Na₂KCs (P4/mmm) by MACE-MPA-0 (machine-learned potential) -> unit cell volume 255.2 Å³, number of formula units Z 1
MgH₂F₄ (Pnnm) by r²SCAN+rVV10 -> unit-cell volume 138.3 Å³, number of atoms in the cell 14, volume per atom 9.880 Å³